{"formula": "NiAuBi3", "sg": "P2_1/m, #11", "xc": "GAM", "DOS within ~0.2 eV of EF [states/eV per atom]": 0.473}